bixbyite In$_2$O$_3$, Li hopping between interstitial positions, q=+1
functional: r2SCAN meta-GGA
remark: this method missed its lab check
E$_{mig}$ for diffusion in three dimensions: 0.44 eV

TiO2, La migration by the vacancy mechanism, anatase, on Ti's site, paired with a vacancy of Ti, charge -5
functional: HSE06 hybrid DFT
remark: this method missed its lab check
migration energy E$_m$ parallel to [1 0 0]: 2.30 eV

monoclinic ZrO$_2$, In hopping between interstitial positions, q=+1
functional: r2SCAN meta-GGA
migration energy for two-dimensional diffusion in the (1 0 0) plane: 2.11 eV
upper bound to the energy barrier for migration in three dimensions: 2.16 eV

zinc-blende GaSb, Sn hopping between interstitial positions, q=+2
functional: HSE06 hybrid DFT
barrier to long-range migration in three dimensions: 1.52 eV

zircon-type ZrSiO$_4$, N hopping between interstitial positions, q=-3
functional: r2SCAN meta-GGA
barrier to long-range migration in three dimensions: 1.59 eV

hexagonal BN, Br hopping between interstitial positions, q=-1
functional: r2SCAN meta-GGA
remark: this method missed its lab check
barrier height for (0 0 1) in-plane migration: 0.17 eV

rutile SnO$_2$, Na hopping between interstitial positions, q=+1
functional: RPA+ on r2SCAN's orbitals
remark: this method missed its lab check
migration energy E$_m$ parallel to [0 0 1]: 0.26 eV

diamond-cubic Ge, Ta hopping between interstitial positions, q=+1, unpaired electrons: 2
functional: RPA+ on r2SCAN's orbitals
remark: r2SCAN's gap at that k-point is only 0.34 eV in one structure, and the RPA is unsure at small gaps
E$_{mig}$ for diffusion in three dimensions: 1.28 eV

bcc Ta, diffusion of the Cr$_{\mathrm{Ta}}$-V$_{\mathrm{Ta}}$ complex
functional: r2SCAN meta-GGA
barrier to long-range migration in three dimensions: 1.14 eV
highest solute-jump saddle-point energy E$_{sp}$: 1.14 eV
diffusion activation energy: 3.95 eV
energy of vacancy formation: 3.05 eV
dopant–vacancy binding energy (positive for a bound pair): 0.24 eV

bixbyite Sc$_2$O$_3$, Pd hopping between interstitial positions, q=+2, unpaired electrons: 2
functional: r2SCAN meta-GGA
remark: If the spin changes on the way, to 0 unpaired electrons, the barrier in r2SCAN could be as low as 1.37 eV; If the spin changes on the way, to 0 unpaired electrons, the barrier in HSE06 could be as low as 1.28 eV
barrier to long-range migration in three dimensions: 1.98 eV

zinc-blende AlAs, Br hopping between interstitial positions, q=+1
functional: r2SCAN meta-GGA
remark: not checked against measurements
E$_{mig}$ for diffusion in three dimensions: 1.27 eV

GaP, Ti migration by the interstitial mechanism, zinc-blende, charge +1, unpaired electrons: 3
functional: RPA+ on HSE06's orbitals
E$_{mig}$ for diffusion in three dimensions: 1.82 eV

bulk 2H-WSe$_2$, C hopping between interstitial positions, q=0
functional: r2SCAN meta-GGA
remark: this method missed its lab check
barrier height for (0 0 1) in-plane migration: 1.81 eV

fcc Ir, diffusion of the Sn$_{\mathrm{Ir}}$-V$_{\mathrm{Ir}}$ complex
functional: r2SCAN meta-GGA
barrier to long-range migration in three dimensions: 2.92 eV
highest solute-jump saddle-point energy E$_{sp}$: 0.80 eV
diffusion activation energy: 4.05 eV
energy of vacancy formation: 1.58 eV
dopant–vacancy binding energy (positive for a bound pair): 0.45 eV

zinc-blende ZnTe, F hopping between interstitial positions, q=-1
functional: r2SCAN meta-GGA
remark: this method missed its lab check
E$_{mig}$ for diffusion in three dimensions: 0.95 eV

tetragonal SnO, Ag hopping between interstitial positions, q=+1
functional: RPA+ on r2SCAN's orbitals
remark: this method missed its lab check
barrier height for (0 0 1) in-plane migration: 0.34 eV

corundum Al$_2$O$_3$, diffusion of the F$_{\mathrm{O}}$-V$_{\mathrm{O}}$ complex, q=+3
functional: CCSD(T) embedded in RPA+
remark: The guest and the vacancy have formal charges of one sign, so they may repel, and be kept together only by the definition; this method missed its lab check
E$_{mig}$ for diffusion in three dimensions: 1.56 eV

ordered ferroelectric Hf$_{0.5}$Zr$_{0.5}$O$_2$, In hopping between interstitial positions, q=+3
functional: RPA+ on r2SCAN's orbitals
remark: r2SCAN's barrier changed by +0.40 eV from the smaller supercell to the larger, so it may not be converged in the cell's size; this method missed its lab check
migration energy E$_m$ parallel to [1 0 0]: 2.20 eV

WC-type TaN, diffusion of the C$_{\mathrm{N}}$-V$_{\mathrm{N}}$ complex
functional: r2SCAN meta-GGA
migration energy for two-dimensional diffusion in the (0 0 1) plane: 4.69 eV
highest solute-jump saddle-point energy E$_{sp}$: 4.27 eV
upper bound to the energy barrier for migration in three dimensions: 7.48 eV

AlN (P63mc), In migration by the interstitial mechanism, wurtzite, charge +1
functional: r2SCAN meta-GGA
remark: r2SCAN's barrier changed by +0.47 eV from the smaller supercell to the larger, so it may not be converged in the cell's size
migration energy for two-dimensional diffusion in the (0 0 1) plane: 0.49 eV
upper bound to the energy barrier for migration in three dimensions: 1.83 eV

zinc-blende GaAs, Zr hopping between interstitial positions, q=+2, unpaired electrons: 2
functional: r2SCAN meta-GGA
remark: The search reached its limit of time before it had tried every likely hop, so a lower path is likelier than usual; If the spin changes on the way, to 0 unpaired electrons, the barrier in r2SCAN could be as low as 1.20 eV; If the spin changes on the way, to 0 unpaired electrons, the barrier in HSE06 could be as low as 1.32 eV
barrier to long-range migration in three dimensions: 1.81 eV

Si, W migration by the interstitial mechanism, diamond-cubic, charge +1, unpaired electrons: 1
functional: r2SCAN meta-GGA
remark: If the spin changes on the way, to 3 unpaired electrons, the barrier in r2SCAN could be as low as 2.05 eV; If the spin changes on the way, to 3 unpaired electrons, the barrier in HSE06 could be as low as 1.92 eV
E$_{mig}$ for diffusion in three dimensions: 2.16 eV

wurtzite ZnO, vacancy-mediated Zn self-diffusion, q=-2
functional: HSE06 hybrid DFT
remark: not checked against measurements
migration energy for a single jump over the shortest distance (3.21 Å): 1.04 eV

Ba2DyCu3O7 (DyBCO) (Pmmm, #47), O vacancy (V_O) diffusion, path: the easiest
functional: r2SCAN on a learned potential's paths
E$_m$: 0.63 eV

GaN, B migration by the vacancy mechanism, wurtzite, on Ga's site, paired with a vacancy of Ga, charge -3
functional: HSE06 hybrid DFT
remark: this method missed its lab check
E$_{mig}$ for diffusion in three dimensions: 2.14 eV

zinc-blende ZnSe, Ga hopping between interstitial positions, q=+3
functional: RPA+ on r2SCAN's orbitals
remark: this method missed its lab check
E$_{mig}$ for diffusion in three dimensions: 2.00 eV